First-principles data

When triclinic aluminum tungsten oxide AlW3O8 (space group P-1) is calculated with r2SCAN+U, the hole effective mass along a direction 14° from [011] is 4.6 m₀, the hole effective mass along a direction 25° from [1−10] is 8.5 m₀ and the hole effective mass along a direction 14° from [110] is 13 m₀.

We ran r2SCAN on Li2Ti2O5 (space group C2/m) and found that its CBM effective mass is 2.50 m₀.

When Sr5CuV3O13 (space group P63/m) is calculated with r2SCAN, the magnetization M is 0.00 Bohr magnetons per atom.

We ran r2SCAN on tetragonal V-Ga compound VGa (space group P4/mmm) and found that its shortest Ga–Ga distance is 2.73 Å and its shortest V–V distance is 2.73 Å.

We ran r2SCAN on tetragonal lanthanum iron boride LaFe4B4 (space group P42/n) and found that its density of states at the Fermi level is 0.47 per eV per atom.

We ran r2SCAN+rVV10 with HSE06 band edges on a film of MAX-phase V2GaC (0001) on rhombohedral AlF3 (01-12) (remark: this method failed a lab check: a barrier's change between two metals on one substrate) and found that its Φ_Bn is 3.26 eV and its Φ_Bp is 7.48 eV.

When Pd5Au2Al (space group I4/mmm) is calculated with r2SCAN, the electric field gradient V_zz at Al is -0.47 ×10²¹ V/m², the aluminum electric field gradient (EFG) asymmetry parameter is 0.00, the absolute value of the nuclear quadrupole coupling constant of aluminum is 1.67 MHz and the position of the highest-frequency peak in the aluminum NQR spectrum is 0.501 MHz.

When tetragonal scandium gallium molybdenum oxide ScGaMoO6 (space group P42nm) is calculated with r2SCAN, the electron polaron coupling constant α is 2.48, the e⁻ polaron binding energy is 213 meV, the electron polaron mass is 2.5 m₀, the hole Fröhlich parameter α_h is 2.81, the binding energy E_pol of a hole polaron is 244 meV and the m_pol (holes) is 3.7 m₀.

We ran HSE06 + SOC on electron carriers in tetragonal thorium aluminum carbide ThAl4C4 (space group I4/m) and found that its thermoelectric power at 900 K and a carrier density of 1e+18 cm⁻³ is -101 μV/K, its thermoelectric power at 900 K and a carrier density of 1e+19 cm⁻³ is -159 μV/K, its thermoelectric power at 900 K and a carrier density of 1e+20 cm⁻³ is -234 μV/K and its thermoelectric power at 900 K and a carrier density of 1e+21 cm⁻³ is -72 μV/K.

We ran WC on tetragonal Ta-V-Fe compound Ta2VFe (space group P4/mmm) and found that its magnetization M is 0.06 Bohr magnetons per atom.

We ran r2SCAN+rVV10 on Cs2LiInBi2 (space group Ibam) and found that its ΔE_f is -0.58 eV/atom.

We ran HSE06+BSE on monoclinic tristrontium tungstate (Sr3WO6) (space group C2/m) ((010) plane strained biaxially by +2%) and found that its E_B of the lowest-lying direct exciton is 1.165 eV, its lowest dipole-allowed exciton energy is 3.966 eV and its 589 nm refractive index with excitonic contributions included is 2.141.

We ran r2SCAN on cubic ruthenium chromium antimonide Ru2CrSb (space group Fm-3m) and found that its Sb 5p orbital occupancy per atom is 3.2 and its occupied Sb 5p band center relative to the Fermi level is -5.47 eV.

When orthorhombic Ti-Au-Zn compound TiAu5Zn4 (space group Pmmm) is calculated with r2SCAN, the Bader volume averaged over Ti sites is 10.6 Å³, the Bader volume averaged over Au sites is 20.6 Å³ and the Bader volume averaged over Zn sites is 11.4 Å³.

We ran HSE06 on diffusion of interstitial vanadium in ordered zinc-blende SiGe (net charge 0, unpaired electrons: 1) (remark: If the spin changes on the way, to 5 unpaired electrons, the barrier in r2SCAN could be as low as 0.89 eV; If the spin changes on the way, to 5 unpaired electrons, the barrier in HSE06 could be as low as 0.68 eV; If the spin changes on the way, to 3 unpaired electrons, the barrier in r2SCAN could be as low as 1.07 eV; If the spin changes on the way, to 3 unpaired electrons, the barrier in HSE06 could be as low as 0.86 eV) and found that its migration energy E_m for 3D transport is 1.34 eV.

When cubic ruthenium tetroxide (RuO4) (space group P-43n) is calculated with r2SCAN+rVV10, the energy above hull (E_hull) is 88 meV/atom, the atomization energy per atom is 4.30 eV/atom and the density ρ is 3.82 g/cm3. Experimentally, RuO4 (orthorhombic) has a density of 3.29 g/cm³ (294 K).

When tetragonal rubidium mercury fluoride RbHgF (space group P4/nmm) is calculated with r2SCAN+rVV10, the CBM effective mass is 0.21 m₀.

We ran HSE06+D3(BJ) on trigonal platinum palladium selenide Pt2PdSe6 (space group P-31m) and found that its average volume per atom is 18.9 Å³/atom.

When silicon-nitrogen-hydrogen glass (40 at.% Si, 55 at.% N and 5 at.% H, ρ = 2.577 g/cm³) is calculated with r2SCAN+rVV10 (remark: a learned potential made the glass; the glass is under strong stress), the harmonic specific heat at 500 K is 1.01 J g⁻¹ K⁻¹ and the harmonic specific heat at 600 K is 1.08 J g⁻¹ K⁻¹.

When monoclinic W-Co-Rh compound WCo4Rh4 (space group Cm) is calculated with r2SCAN (remark: doubtful), the average volume per atom is 12.9 Å³/atom.

We ran r2SCAN+U on rhombohedral Co2Fe3Ti(PO4)6 (space group R3) and found that its stiffness coefficient c15 is -2.7 GPa.

When rhombohedral magnesium gallium selenide (MgGa2Se4) (space group R-3m) is calculated with HSE06+D3, the magnetization M is 0.00 Bohr magnetons per atom.

We ran r2SCAN on FeCo5Ge3 (space group P63/mcm) and found that its calculated E_g is 0.00 eV.

We ran HSE06 on tetragonal Na4TeO5 (space group I4) and found that its calculated E_g^dir is 3.814 eV.

When rhombohedral hafnium zirconium sulfide HfZr3S8 (space group R-3m) is calculated with r2SCAN+rVV10, the stiffness coefficient c11 is 142 GPa, the stiffness coefficient c12 is 28.6 GPa, the stiffness coefficient c13 is 9.6 GPa, the stiffness coefficient c33 is 32.1 GPa, the stiffness coefficient c44 is 4.1 GPa and the stiffness coefficient c14 is 1.1 GPa.

We ran r2SCAN+rVV10 on rhombohedral sodium indium neptunium chloride Na2InNpCl6 (space group R3) and found that its Np atomic magnetic moment μ(Np) is 3.69 μB.

When the (101) surface of ZrRh4Zn2Ga (space group P4/mmm) (ending in half a plane of Rh over Rh and ZrGa) is calculated with r2SCAN, the WF is 4.24 eV.

We ran OFR2 on Au substituting for Ag in LaPd4Ag2 (space group I4/mmm) (1 in 8) and found that its N(E) within ~0.4 eV of E_F is 0.404 states/eV per atom.

We ran DD-RSH-CAM on a V_Cd center in orthorhombic CdZn4Te4Se (space group Imm2) and found that its charge-state transition level (-/2-) referenced to the VBM is 0.81 eV and its charge-state transition level (-/2-) under the CBM is 1.68 eV.

We ran PBEsol on monoclinic Sc6P3TeSe2 (space group C2/m) and found that its calculated E_g is 0.00 eV.

When cubic zirconium iron nitride Zr4Fe2N (space group Fd-3m) is calculated with r2SCAN, the Bader volume averaged over Zr sites is 15.7 Å³, the Bader volume averaged over Fe sites is 20.0 Å³ and the Bader volume averaged over N sites is 12.3 Å³.

When τ-boride Co21Al2B6 is calculated with r2SCAN, the modulus of rigidity is 92.7 GPa, the modulus of elasticity is 245 GPa, the Poisson's ratio is 0.32, the density ρ is 8.04 g/cm3, the bulk modulus B is 231 GPa and the universal anisotropy is 0.61.